Compound	Space group	System	Method	Remark	Result
ZrTiO4	P2/c	Fe on Zr's site	r2SCAN with HSE06 band edges	further charges may be stable	number of unpaired electrons in the +4 charge state 4; number of unpaired electrons in the +3 charge state 3; number of unpaired electrons in the +1 charge state 3; number of unpaired electrons in the 0 charge state 4; number of unpaired electrons in the -1 charge state 5; number of unpaired electrons in the -2 charge state 4
K2(OH)Br	P21/m	interstitial O	r2SCAN with HSE06 band edges	-	number of unpaired electrons in the +1 charge state 1; number of unpaired electrons in the 0 charge state 0.00; number of unpaired electrons in the -1 charge state 1; number of unpaired electrons in the -2 charge state 0.00
Ca2PdO4	#55	Ca vacancy defect	r2SCAN with HSE06 band edges	-	number of unpaired electrons in the 0 charge state 0.00; number of unpaired electrons in the -1 charge state 1; number of unpaired electrons in the -2 charge state 0.00
AcSF	#129	Zr at the Ac position	r2SCAN with HSE06 band edges	further charges may be stable	number of unpaired electrons in the +1 charge state 0.00; number of unpaired electrons in the 0 charge state 1
LiInMo3O8	#156	Li vacancy defect	r2SCAN with HSE06 band edges	further charges may be stable	number of unpaired electrons in the 0 charge state 1; number of unpaired electrons in the -1 charge state 0.00
smirnite (Bi2O2(TeO3))	-	Fe at the Te position	r2SCAN+rVV10 with HSE06 band edges	-	number of unpaired electrons in the +2 charge state 2; number of unpaired electrons in the 0 charge state 2; number of unpaired electrons in the -1 charge state 5; number of unpaired electrons in the -2 charge state 4
gray elemental selenium	-	substitutional O	r2SCAN+rVV10 with HSE06 band edges	-	number of unpaired electrons in the 0 charge state 0.00; number of unpaired electrons in the -1 charge state 1; number of unpaired electrons in the -2 charge state 0.00
Ge2P2S6	#7	As at the S position, 2a site at (0.2, 0.07, 0.34)	r2SCAN+rVV10 with HSE06 band edges	-	number of unpaired electrons in the +2 charge state 1; number of unpaired electrons in the +1 charge state 0.00; number of unpaired electrons in the 0 charge state 1; number of unpaired electrons in the -1 charge state 0.00
1:2 ordered perovskite barium magnesium niobium oxide	-	Nb antisite on the Mg site	r2SCAN with HSE06 band edges	further charges may be stable	number of unpaired electrons in the +3 charge state 0.00; number of unpaired electrons in the 0 charge state 3
ZrOTe	#129	Nb at the Zr position	r2SCAN+rVV10 with HSE06 band edges	-	number of unpaired electrons in the +1 charge state 0.00; number of unpaired electrons in the 0 charge state 1
TlBiS2	R-3m	S on Bi's site	r2SCAN+rVV10 with HSE06 band edges	-	number of unpaired electrons in the +1 charge state 0.00; number of unpaired electrons in the 0 charge state 1; number of unpaired electrons in the -1 charge state 0.00
C6H4Ag2N8	#33	N vacancy defect, 4a site at (0.15, 0.28, 0.47)	r2SCAN+rVV10 with HSE06 band edges	further charges may be stable; Its formation energy is below zero at every Fermi level, so either the crystal takes up this defect in bulk, or a competing phase that would limit it isn't listed	number of unpaired electrons in the +1 charge state 0.00; number of unpaired electrons in the 0 charge state 1
cubic yttrium sesquioxide	#206	N at the O position	r2SCAN with HSE06 band edges	-	number of unpaired electrons in the +3 charge state 2; number of unpaired electrons in the +2 charge state 1; number of unpaired electrons in the +1 charge state 0.00; number of unpaired electrons in the 0 charge state 1; number of unpaired electrons in the -1 charge state 0.00
magnesium aluminium oxide spinel	#227	Sc at the Mg position	r2SCAN with HSE06 band edges	further charges may be stable	number of unpaired electrons in the +1 charge state 0.00; number of unpaired electrons in the 0 charge state 1
Lu2WO6	#13	Lu self-interstitial	r2SCAN with HSE06 band edges	-	number of unpaired electrons in the +3 charge state 0.00; number of unpaired electrons in the +2 charge state 1
Mg3TeO6	R-3	C on O's site, site 18f at 0.03 0.2 0.4	r2SCAN with HSE06 band edges	further charges may be stable	number of unpaired electrons in the +4 charge state 0.00; number of unpaired electrons in the +3 charge state 1; number of unpaired electrons in the +2 charge state 0.00; number of unpaired electrons in the +1 charge state 1; number of unpaired electrons in the 0 charge state 2; number of unpaired electrons in the -1 charge state 1
ZnSiAsP	#9	Nb at the Si position	r2SCAN with HSE06 band edges	-	number of unpaired electrons in the +1 charge state 0.00; number of unpaired electrons in the 0 charge state 1; number of unpaired electrons in the -1 charge state 2
GaVO4 (gallium orthovanadate)	#63	Mg at the Ga position	r2SCAN with HSE06 band edges	further charges may be stable	number of unpaired electrons in the 0 charge state 1; number of unpaired electrons in the -1 charge state 0.00
CsSb(PO4)2	#147	Ge at the Sb position	r2SCAN with HSE06 band edges	further charges may be stable	number of unpaired electrons in the 0 charge state 1; number of unpaired electrons in the -1 charge state 0.00
zinc-blende GeSi	F-43m	In on Si's site	r2SCAN with HSE06 band edges	-	number of unpaired electrons in the 0 charge state 1; number of unpaired electrons in the -1 charge state 0.00
Au2(SeO3)2(SeO4)	#36	Cu interstitial	r2SCAN+rVV10 with HSE06 band edges	further charges may be stable	number of unpaired electrons in the +2 charge state 1; number of unpaired electrons in the +1 charge state 0.00; number of unpaired electrons in the 0 charge state 1
Ca4As3	#55	S at the As position, Wyckoff 8i, at 0.16 0.18 0.23 in direct coordinates	r2SCAN+rVV10 with HSE06 band edges	further charges may be stable	number of unpaired electrons in the +1 charge state 0.00; number of unpaired electrons in the 0 charge state 1
LiNbO3-type zinc metagermanate	-	Al at the Ge position	r2SCAN with HSE06 band edges	-	number of unpaired electrons in the 0 charge state 1; number of unpaired electrons in the -1 charge state 0.00
MgCd2ZnTe4	#82	Zn vacancy defect	r2SCAN+rVV10 with HSE06 band edges	further charges may be stable	number of unpaired electrons in the +2 charge state 0.00; number of unpaired electrons in the 0 charge state 0.00; number of unpaired electrons in the -1 charge state 1; number of unpaired electrons in the -2 charge state 0.00
barium tetragermanate-type BaSi4O9	#150	Ba vacancy defect	r2SCAN with HSE06 band edges	further charges may be stable	number of unpaired electrons in the +2 charge state 0.00; number of unpaired electrons in the -1 charge state 1; number of unpaired electrons in the -2 charge state 0.00
K2NiF4-type calcium orthosilicate	-	Ca self-interstitial	r2SCAN with HSE06 band edges	further charges may be stable	number of unpaired electrons in the +2 charge state 0.00; number of unpaired electrons in the +1 charge state 1; number of unpaired electrons in the 0 charge state 0.00
BaGeTeO6	P-6c2	Ba vacancy	r2SCAN with HSE06 band edges	-	number of unpaired electrons in the +4 charge state 0.00; number of unpaired electrons in the +3 charge state 1; number of unpaired electrons in the +2 charge state 0.00; number of unpaired electrons in the -1 charge state 1; number of unpaired electrons in the -2 charge state 0.00
RbMoO3(IO3)	Pna21	Ta on Mo's site	r2SCAN with HSE06 band edges	-	number of unpaired electrons in the +1 charge state 0.00; number of unpaired electrons in the 0 charge state 1; number of unpaired electrons in the -1 charge state 0.00
antifluorite disodium selenide	-	Se vacancy defect	r2SCAN+rVV10 with HSE06 band edges	further charges may be stable	number of unpaired electrons in the +2 charge state 0.00; number of unpaired electrons in the +1 charge state 1; number of unpaired electrons in the 0 charge state 0.00
MgCd4Te5	I-4m2	Fe on Mg's site	r2SCAN+rVV10 with HSE06 band edges	-	number of unpaired electrons in the +1 charge state 5; number of unpaired electrons in the 0 charge state 4; number of unpaired electrons in the -1 charge state 3
HfZrO4 (hafnium zirconate)	#65	Ta at the Zr position	r2SCAN with HSE06 band edges	further charges may be stable	number of unpaired electrons in the +1 charge state 0.00; number of unpaired electrons in the 0 charge state 1
CaSc2S4	Pnma	Co on Sc's site, site 4c at 0.09 0.25 0.9	r2SCAN with HSE06 band edges	-	number of unpaired electrons in the +1 charge state 1; number of unpaired electrons in the 0 charge state 0.00; number of unpaired electrons in the -1 charge state 3; number of unpaired electrons in the -2 charge state 2